First-principles data

Formula  Space group  System  Theory  Result
barium copper fluoride (BaCuF$_{5}$)  C2/m  -  r2SCAN meta-GGA  K$_{0}$ 58 GPa
Y4Rh2Ga  R-3m  -  r2SCAN meta-GGA  number of 4d electrons per yttrium atom in filled states 2.0; centre of gravity of the occupied Y 4d states with respect to the Fermi energy -1.97 eV; number of 4d electrons per rhodium atom in filled states 8.4; centre of gravity of the occupied Rh 4d states with respect to the Fermi energy -2.43 eV; number of 4s electrons per gallium atom in filled states 1.2; centre of gravity of the occupied Ga 4s states with respect to the Fermi energy -6.32 eV
Hf-W-Mn compound HfWMn$_{2}$  Fm-3m  -  r2SCAN meta-GGA  Fermi-level density of states 0.27 per eV per atom
TlAlCl4  Pnma  electrons  r²SCAN with spin–orbit coupling  maximum PF/τ at 300 K 11 ×10¹⁰ W/(m K² s); maximum PF/τ at 600 K 12 ×10¹⁰ W/(m K² s); maximum PF/τ at 900 K 10 ×10¹⁰ W/(m K² s)
barium nickel germanide (BaNiGe)  Pnma  -  r2SCAN meta-GGA  reflectivity at 450 nm 35 %; reflectivity at 550 nm 41 %; reflectivity at 633 nm 45 %; reflectivity at 650 nm 45 %
thortveitite-type thulium pyrosilicate  -  -  r2SCAN meta-GGA  stiffness coefficient c$_{46}$ 27.6 GPa
CrP$_{2}$Se$_{6}$  R3  (0001) plane strained biaxially by +1.5%  rev-vdW-DF2  volume 24.6 Å³ per atom
La$_{4}$N$_{2}$S$_{3}$  Pnnm  -  r2SCAN meta-GGA  centre wavenumber of the strongest Raman band 201 cm-1; percentage share of the strongest Raman line in the spectrum's area 19; absolute Raman scattering efficiency of the strongest line 470 ×10⁻⁹ per cm per sr; Raman efficiency summed over all modes 2400 ×10⁻⁹ per cm per sr; orientationally averaged clamped-ion permittivity 6.32